SnTmKCl<sub>6</sub> in #149 by r2SCAN+rVV10 → 3p orbital population per Cl atom (occupied states) 5.5, centre of gravity of the occupied Cl 3p states with respect to the top of the valence band -2.45 eV
GaScCu<sub>2</sub>S<sub>4</sub> in #82 by DFT-PBEsol → G<sub>VRH</sub> 19.99 GPa, Young's modulus E in the Hill approximation 55.54 GPa, C<sub>11</sub> 98.12 GPa, C<sub>12</sub> 72.78 GPa, C<sub>13</sub> 75.19 GPa